DFT results

formula & space group & case & theory & result \\
\hline
Ba2 Cu1 O3 & Immm, no. 71 & (100)-oriented surface, film thickness 3.8 Å & DFT-PBEsol & surface energy 0.68 J/m2 \\
Cl4 Mn1 Na1 & C2/c, no. 15 & - & r2SCAN+rVV10 & formation energy -1.65 eV/atom \\
RhGa0.5Mg0.5 & Pm-3m, no. 221 & disordered solid solution & DFT-r2SCAN & mixing energy -118.1 meV/atom; interaction parameter -0.945 eV per shared site; density 8.91 g/cm³; volume above Vegard's law -1.2 % \\
C7H7Cl2CuNO & P-1, no. 2 & - & r2SCAN+rVV10 & energy above hull 213 meV/atom; cohesive energy 4.72 eV/atom; density 2.05 g/cm³ \\
La4RhIrSe2 & P2/m & - & r2SCAN+rVV10 & elastic constant (C44) 33.9 GPa; elastic constant (C55) 33.4 GPa; elastic constant (C66) 34.7 GPa; elastic constant (C15) -12.1 GPa; elastic constant (C25) 11.5 GPa; elastic constant (C35) -0.2 GPa \\
Ca2 Cu1 Na1 S3 & R3m, no. 160 & - & DFT-r2SCAN & shear modulus 24 GPa; Young's modulus 61 GPa \\
Bi1 O10 Ta1 W2 & Amm2, no. 38 & - & DFT-r2SCAN & nearest neighbours (W–O) 1.78 Å; nearest neighbours (Ta–O) 1.91 Å; nearest neighbours (Bi–O) 2.12 Å \\
tetragonal V5Si3 & - & - & DFT-r2SCAN & nearest neighbours (Si–Si) 2.35 Å; nearest neighbours (V–V) 2.35 Å; nearest neighbours (V–Si) 2.47 Å \\
Be1 P2 & P4_12_12, no. 92 & calculated at 600 K & DFT-r2SCAN & lattice thermal conductivity within one 100 nm grain (a) 12 W/(m K); lattice thermal conductivity within one 100 nm grain (b) 12 W/(m K); lattice thermal conductivity within one 100 nm grain (c) 7.2 W/(m K) \\
NaGdTiO4 & Pbcm & - & DFT-r2SCAN & electrons per atom (filled shells, Gd 5d) 1.2; band centre from the valence band top (filled shells, Gd 5d) -2.19 eV; electrons per atom (filled shells, Gd 4f) 7.1; band centre from the valence band top (filled shells, Gd 4f) -2.12 eV; electrons per atom (filled shells, Ti 3d) 2.0; band centre from the valence band top (filled shells, Ti 3d) -3.02 eV \\
As3 Cs1 O8 & C2/c, no. 15 & calculated at 300 K & DFT-r2SCAN & median free path (heat carriers) 8.0 nm; median speed (heat carriers) 2.1 km/s; median lifetime (heat carriers) 5.4 ps \\
Ca2 La1 N1 Sn1 & P4/mmm, no. 123 & - & DFT-r2SCAN & mean Bader basin volume (Ca) 14.6 Å³; mean Bader basin volume (La) 23.8 Å³; mean Bader basin volume (Sn) 51.2 Å³; mean Bader basin volume (N) 18.4 Å³ \\